At the DFT (r2SCAN) level, Sc3InO (Pm-3m) shows a ⟨V<sub>Bader</sub>⟩(Sc) of 12.5 Å3, a ⟨V<sub>Bader</sub>⟩(In) of 37.4 Å3 and a ⟨V<sub>Bader</sub>⟩(O) of 12.3 Å3.

At the DFT (r2SCAN) level, AgKN<sub>2</sub>S<sub>6</sub> (R3m) (remark: doubtful: two programs disagree under PBEsol) shows a unit-cell edge length c of 19.79 Å and a mean separation ⟨d⟩ between potassium and its 16 closest neighbors of 3.540 Å.